[r2SCAN+rVV10] Nb3Pt(100)/Mg2NF(101) stack: shortest interfacial contact distance = 1.99 angstrom, interface dipole Δ = 2.44 eV
[r2SCAN+rVV10] Au(111)/trigonal Si3N4(10-10) stack: shortest interfacial contact distance = 2.05 angstrom, interface dipole Δ = -0.00109 eV
[r2SCAN+rVV10] ThN(100)/Cu2ZnGeSe4(001) stack: shortest interfacial contact distance = 2.09 angstrom, interface dipole Δ = -2.19 eV
[r2SCAN+rVV10] LuS(100)/Al2TiO5(010) stack: shortest interfacial contact distance = 2.11 angstrom, interface dipole Δ = -2.35 eV
[r2SCAN+rVV10] cubic C(100)/Sr3Sn2O7(100) stack: shortest interfacial contact distance = 1.25 angstrom
[r2SCAN+rVV10] ZrGe2(001)/As2Te3(001) stack: shortest interfacial contact distance = 2.42 angstrom, interface dipole Δ = -0.23 eV
[r2SCAN+rVV10] Zn(0001)/TlBiTe2(0001) stack: shortest interfacial contact distance = 2.83 angstrom, interface dipole Δ = 0.42 eV
[r2SCAN+rVV10] LaH2(110)/YPtSb(110) stack: shortest interfacial contact distance = 2.30 angstrom, interface dipole Δ = -1.96 eV
[r2SCAN+rVV10] Immm V3B4(001) on P-42m AgIn5Se8(001): shortest interfacial contact distance = 2.33 angstrom, interface dipole Δ = -1.12 eV
[r2SCAN+rVV10] TiAl3(001)/TmOI(001) stack, lattice match 2: shortest interfacial contact distance = 3.31 angstrom, interface dipole Δ = 0.850 eV
[r2SCAN+rVV10] Fm-3m Ac(110) on Pnma YScO3(001): shortest interfacial contact distance = 2.45 angstrom, interface dipole Δ = 0.18 eV
[r2SCAN+rVV10] TiSe(10-10)/Ag2SiS3(001) stack: shortest interfacial contact distance = 2.58 angstrom, interface dipole Δ = -0.691 eV
[r2SCAN+rVV10] Pm-3m MgAg(100) on R-3c GaBO3(10-14): shortest interfacial contact distance = 1.93 angstrom, interface dipole Δ = -1.22 eV
[r2SCAN+rVV10] Au(111)/SnO2(110) stack, lattice match 4: shortest interfacial contact distance = 2.16 angstrom, interface dipole Δ = -0.894 eV
[r2SCAN+rVV10] Ag(111)/Au2O3(010) stack: shortest interfacial contact distance = 2.24 angstrom, interface dipole Δ = -2.04 eV
[r2SCAN+rVV10] TaC(100)/InGaZnO4(11-20) stack: shortest interfacial contact distance = 2.05 angstrom, interface dipole Δ = -0.49 eV
[r2SCAN+rVV10] TiSi(110)/CaNb2O6(010) stack: shortest interfacial contact distance = 1.72 angstrom, interface dipole Δ = -0.04 eV
[r2SCAN+rVV10] Ni3Ge(100)/PtS2(0001) stack: shortest interfacial contact distance = 2.07 angstrom, interface dipole Δ = -0.395 eV
[r2SCAN+rVV10] V3B4(001)/AlSb(110) stack: shortest interfacial contact distance = 2.28 angstrom, interface dipole Δ = -0.52 eV
[r2SCAN+rVV10] CoSi(100)/Ge(100) stack: shortest interfacial contact distance = 2.27 angstrom, interface dipole Δ = 0.12 eV
[r2SCAN+rVV10] ErSb(100)/cubic HfO2(111) stack: shortest interfacial contact distance = 2.18 angstrom, interface dipole Δ = 0.52 eV
[r2SCAN+rVV10] Mo5Si3(110)/BaS(100) stack: shortest interfacial contact distance = 2.57 angstrom, interface dipole Δ = 2.44 eV
[r2SCAN+rVV10] Nb(100)/Mg3NF3(100) stack: shortest interfacial contact distance = 2.07 angstrom, interface dipole Δ = 1.48 eV
[r2SCAN+rVV10] AlF3(10-14)/CuRhO2(10-14) stack: shortest interfacial contact distance = 1.73 angstrom
[r2SCAN+rVV10] Cmm2 V2MoO8(010) on F-43m GaP(110): shortest interfacial contact distance = 1.62 angstrom
[r2SCAN+rVV10] In(101)/BeAl2O4(100) stack: shortest interfacial contact distance = 2.37 angstrom, interface dipole Δ = 0.471 eV
[r2SCAN+rVV10] Cmcm CrB(111) on Cmcm KCuO2(010): shortest interfacial contact distance = 3.19 angstrom, interface dipole Δ = 2.11 eV
[r2SCAN+rVV10] Fm-3m Ag(111) on P-3m1 SrMg2As2(0001): shortest interfacial contact distance = 2.68 angstrom, interface dipole Δ = 1.21 eV
[r2SCAN+rVV10] K(110)/B4C(010) stack: shortest interfacial contact distance = 2.81 angstrom, interface dipole Δ = -2.09 eV
[r2SCAN+rVV10] Cr2AlC(10-10)/Zn2SnO4(100) [spinel (110)] stack: shortest interfacial contact distance = 1.74 angstrom, interface dipole Δ = -0.57 eV
[r2SCAN+rVV10] Im-3 CoSb3(110) on Pm-3m RbHgF3(110): shortest interfacial contact distance = 1.93 angstrom, interface dipole Δ = -1.15 eV
[r2SCAN+rVV10] Li(111)/YOF(0001) stack: shortest interfacial contact distance = 1.86 angstrom, interface dipole Δ = 1.14 eV